Simulation summary

Ti2Ni in I4/mmm | r2SCAN meta-GGA | modulus of elasticity in shear: 65.2 GPa | Young modulus: 171 GPa | negative ratio of transverse to axial strain: 0.31 | density: 5.92 g/cm^3 | bulk modulus of elasticity: 152 GPa | A^U: 0.39
MoI2 (molybdenum iodide) in Cmce | revPBE (remark: it relaxed far from the starting structure) | heat of formation: -0.39 eV per atom [experiment: formation enthalpy = -105 kJ/mol]
Y10NiCd3 in P63/mmc | r2SCAN meta-GGA | partial DOS of Y 4d states at EF per eV and Y atom: 0.68 | partial DOS of Ni 3d states at EF per eV and Ni atom: 0.070 | partial DOS of Cd 4d states at EF per eV and Cd atom: 0.013
Cu2GaInSe2Te2 in C2, cobalt atom occupying a copper lattice site (Co(Cu)), Wyckoff site 2b, x = 0, y = 0.27, z = 0.5, growth conditions minimizing the defect formation energy | r²SCAN+rVV10 with HSE06 band edges (remark: further charges may be stable) | defect formation energy at the valence band maximum (q = +1): -0.07 eV | defect formation energy at the valence band maximum (q = 0): 0.37 eV | defect formation energy at the valence band maximum (q = -1): 2.20 eV